Calculated properties

With PET-OMat, by thermodynamic integration, we obtain for TbCuGe (space group P6$_{3}$mc, #186) a T$_{m}$ (universal MLIP) of 1676 K, a heat of fusion by a universal potential of 97.2 kJ/mol and a volume change on melting (universal potential) of 8.6 %.
With PET-MAD, by thermodynamic integration, we obtain for AuCu3-type ScGa$_{3}$ a T$_{m}$ (universal MLIP) of 1192 K, a heat of fusion by a universal potential of 68.8 kJ/mol and a volume change on melting (universal potential) of 8.4 %.